Simulation summary

Formula	Symmetry	Theory	Remark	Result
LaNiSb	F4̄3m	PBEsol	-	lowest zone-center optical phonon frequency (negative if imaginary) 124.5 cm^-1; isotropically averaged linear thermal expansion coefficient (TEC) at 300 K 12.93 ppm/K; Gruneisen gamma at 300 K 1.989; C_p(300 K) 74.31 J/(mol K); S(298.15 K) 120.00 J/(mol K); extraordinary minus ordinary refractive index 0.000
Y₆GeTe₃S₂	C2/m	r²SCAN+rVV10	-	formation energy relative to the convex hull 17 meV atom⁻¹; energy of cohesion 5.44 eV/atom; electronic density of states at the Fermi level N(E_F) 0.38 per eV per atom; unenhanced Sommerfeld coefficient γ 10.7 mJ/(mol K²); density ρ 5.69 g cm⁻³; energy of formation including the spin-orbit interaction -1.790 eV/atom
In₀.₅₇Hf₀.₂₄Zn₀.₁₂Ga₀.₀₇O₁.₅₆ glass	-	r²SCAN+rVV10	a learned potential made the glass	lattice vibrational entropy at 300 K 2.66 k_B per atom; zero-point energy 61.8 meV atom⁻¹
ScAlRu₂	Fm3̄m	LDA	-	isotropically averaged linear thermal expansion coefficient (TEC) at 300 K 8.677 ppm/K; Gruneisen gamma at 300 K 1.857; C_p(300 K) 95.16 J/(mol K); S(298.15 K) 115.92 J/(mol K)
Fe₀.₇₈Si₀.₁₃B₀.₀₉ glass	-	r2SCAN	a learned potential made the glass	lattice vibrational entropy at 300 K 3.16 k_B per atom; zero-point energy 44.7 meV atom⁻¹
CrMnNi₄Sn₂	R3̄m	r2SCAN	-	formation energy relative to the convex hull 47 meV atom⁻¹; energy of cohesion 4.14 eV/atom; electronic density of states at the Fermi level N(E_F) 0.56 per eV per atom; unenhanced Sommerfeld coefficient γ 10.56 mJ/(mol K²); density ρ 8.80 g cm⁻³; energy of formation including the spin-orbit interaction -0.159 eV/atom
YPt₂O₆	P3̄1m	r2SCAN	-	formation energy relative to the convex hull 97 meV atom⁻¹; energy of cohesion 5.10 eV/atom; electronic density of states at the Fermi level N(E_F) 0.57 per eV per atom; unenhanced Sommerfeld coefficient γ 12.15 mJ/(mol K²); density ρ 8.47 g cm⁻³; energy of formation including the spin-orbit interaction -1.518 eV/atom
Sc2Hf2N3	C2/m	r²SCAN, quasi-harmonic to first order, at constant pressure, with the electrons' part, if any	-	heat capacity at constant pressure at 300 K (r2SCAN) 141.4 J/(mol K)